Calculated properties

[Boltzmann equation in r2SCAN, with Cd's mass set to 200.6] CdBeS2 (space group I-42d), temperature: 300, mass of: Cd, mass: 200.6: mean lattice thermal conductivity at 300 K by the Boltzmann equation in r2SCAN, with one element's mass changed = 7.41 W/(m K), lattice thermal conductivity in its best direction at 300 K by the Boltzmann equation in r2SCAN, with one element's mass changed = 8.19 W/(m K), lattice thermal conductivity in its worst direction at 300 K by the Boltzmann equation in r2SCAN, with one element's mass changed = 5.86 W/(m K), ratio of the best direction's lattice thermal conductivity to the worst's at 300 K by the Boltzmann equation in r2SCAN, with one element's mass changed = 1.40, mean lattice thermal conductivity with one isotope of each element at 300 K by the Boltzmann equation in r2SCAN, with one element's mass changed = 7.67 W/(m K), mean width of the phonons, as a share of their frequency, at 300 K by the Boltzmann equation in r2SCAN, with one element's mass changed = 1.36 %
[r2SCAN with HSE06 band edges] double perovskite Ba2CaTeO6, H_i, at the chemical potential limit most favorable to the defect: formation energy with Fermi level at valence band top (charge +1) = -1.28 eV, formation energy with Fermi level at valence band top (charge 0) = 2.99 eV, formation energy with Fermi level at valence band top (charge -1) = 6.62 eV
[DFT (r2SCAN)] Ba5 Cl2 O9 Ru2 (space group P63/mmc), 300 K: lattice thermal conductivity = 1.1 W/(m K), isotopically pure lattice thermal conductivity = 1.1 W/(m K), lattice thermal conductivity in 100 nm grains = 0.98 W/(m K), lattice thermal diffusivity = 0.64 mm²/s, isochoric heat capacity = 1.72 MJ/(m³ K), heat capacity weighted anharmonic linewidth percent of frequency = 3.7
[DFT (r2SCAN)] Ba2BiFeO5 (space group Cmc21): mean field temperature = 525 K, Curie Weiss temperature = -521 K, magnon bandwidth = 57 meV, fastest magnon speed = 31 km/s
[DFT (r2SCAN)] Cu3Ru4O12 (space group Im-3), (411) surface: surface energy = 1.59 J/m2
[HSE12s] Pd1 Ta3 (space group Cmmm), (100) facet, thickness t = 5.2 Å: theoretical band gap = 0.00 eV
[DFT (r2SCAN)] iron-tantalum-chromium amorphous alloy (61 at.% Fe, 20 at.% Ta and 19 at.% Cr) (remark: a learned potential made the glass; some cells are partly ordered; this method failed its lab check): vibrational thermal conductivity at 300 K = 0.62 W/(m K)
[PET-MAD-S 1.6 (machine-learned potential)] Cd1 Hg4 S2 Se4 Zn1 (space group Cm), ε_biax = +1.5% in the (100) plane: volume = 27.4 Å³/atom